Computed values

- Pt5CuZn6 in P2/m: r2SCAN ρ × λ (worst axis) 16.5 ×10⁻¹⁶ Ω m²
- Zr2S3 in C2/m, (010) surface, 21.4 Å film: PBEsol E_vac − E_F 4.22 eV
- NaBaEuSi3O9 in P212121: r2SCAN absolute value of the nuclear quadrupole coupling constant of barium 44.3 MHz, Ba NQR frequency ν_NQR (highest line) 23.6 MHz
- Rb2TaCl4F2 in C2/m: r2SCAN+rVV10 shifted to the HSE06 gap long-wavelength index of refraction 1.68, high-frequency dielectric constant ε_∞ 2.84, real part of the complex refractive index at 589 nm 1.72, birefringence in the long-wavelength limit 0.099, birefringence at a wavelength of 589 nm 0.126, photon energy hν at the 1 per micron onset of direct absorption 2.83 eV